DFT results

MgSc6S8 (Fm-3m); r2SCAN meta-GGA; net magnetic moment: 0.00 μB per atom
Ba2SrPuO6 (P21/c); r2SCAN meta-GGA; net magnetic moment: 0.00 μB per atom
iron mononitride (F-43m); r2SCAN meta-GGA; net magnetic moment: 0.00 μB per atom
La2TiInO6 (R-3); LDA+U; net magnetic moment: 0.10 μB per atom